Computed values

ScPd6Pb2 [P-62m] / HSE06 / unit cell volume (Z = 1) 158.5 Å³ / volume per atom 17.61 Å³
AgTi4S8 [C2/m] / r²SCAN / cell volume V 519.2 Å³ / number of formula units Z 2 / volume per atom 19.97 Å³
RuCu4Al5 [P4/mmm] / PBEsol / unit cell volume 129.8 Å³ / number of atoms in the cell 10
Al3GaAs2Sb2 [Pm] / AM05 / unit cell volume 421.8 Å³ / number of formula units Z 2
Bi2YInO6 [Pc] / PBEsol / cell volume 290.1 Å³ / number of atoms in the cell 20
CuF2 [P42/mnm] / PET-OMat-S (machine-learned potential) / volume of the conventional unit cell 69.46 Å³ / number of formula units Z 2 / volume per atom 11.58 Å³
LuAgCd2Se4 [P3m1] / r2SCAN+rVV10 / volume of the unit cell (Z = 1) 214.2 Å³
InAlSe3 [Cc] / PET-MAD-S 1.6 (machine-learned potential) / cell volume (20 atoms) 554.1 Å³ / volume per atom 27.70 Å³